With DFT-r2SCAN, we obtain for SrPbU2O8 (space group R-3m) a unit cell volume (hexagonal axes, Z = 3) of 500.4 Å³.
With DFT-r2SCAN, we obtain for HgCa₃ (space group No. 62) a unit cell volume of 561.6 Å³ and a number of formula units Z of 4.
Calculations on CaRbI₃ (space group No. 62) with r2SCAN+rVV10 yield a unit cell volume (Z = 4) of 816.2 Å³.
With DFT-r2SCAN, we obtain for In₅CaO₈ (space group No. 216) a unit cell volume (Z = 4) of 798.0 Å³.
With DFT-PBE, we obtain for TaAlSn₂O₆ (space group No. 123) a unit cell volume of 123.1 Å³ and a number of formula units Z of 1.
With DFT-PBEsol, we obtain for SnRh₂Np₂ (space group No. 127) a unit cell volume (Z = 2) of 197.7 Å³.
Calculations on Pb₄SSe₃ (space group No. 47) with DFT-HSE06 yield a unit cell volume of 229.6 Å³ and a number of formula units Z of 1.
With PBE0, we obtain for CeNaP₂Se₆ (space group No. 14) a unit cell volume (40 atoms) of 1059 Å³.